VRh$_{5}$In$_{4}$ [P4/mmm] was studied in r2SCAN meta-GGA, where its convex hull distance ΔE$_{hull}$ equals 25 meV atom⁻¹, its energy of cohesion equals 4.62 eV/atom, its DOS at E$_{F}$ equals 0.54 per eV per atom, its bare electronic specific heat coefficient γ equals 12.7 mJ/(mol K²) and its density equals 10.65 g/cm3.
HfIn$_{3}$ [I4/mmm] was studied in r2SCAN meta-GGA, where its convex hull distance ΔE$_{hull}$ equals 41 meV atom⁻¹, its energy of cohesion equals 3.57 eV/atom, its DOS at E$_{F}$ equals 0.30 per eV per atom, its bare electronic specific heat coefficient γ equals 2.80 mJ/(mol K²), its density equals 9.85 g/cm3 and its formation energy per atom including spin-orbit coupling equals -0.182 eV/atom.